At the r²SCAN level, ZnO (space group P63mc, No. 186) (absolute temperature 300 K) shows a frequency at which the normalised accumulated lattice thermal conductivity for 100 nm crystallites reaches 50% of 106 cm⁻¹ and a frequency at which the normalised accumulated lattice thermal conductivity for 100 nm crystallites reaches 90% of 204 cm⁻¹.
At the HSE06 level, Cu2Mg3(PO4)3 (space group C2/c) shows a calculated minimum vertical gap between the valence and conduction bands of 2.40 eV.
At the PET-OMAD-S (machine-learned potential) level, SrAl2C2 (space group P-3m1, No. 164) shows a shear modulus (VRH average) of 96.15 GPa, an E_VRH of 225.4 GPa, a second-order elastic constant C11 of 244.2 GPa, a second-order elastic constant C12 of 51.20 GPa, a second-order elastic constant C13 of 50.89 GPa and a second-order elastic constant C33 of 236.4 GPa.
According to r2SCAN+rVV10, CsKSiTeS2 (space group C2/m, No. 12) has an electron effective mass of 1.10 m0.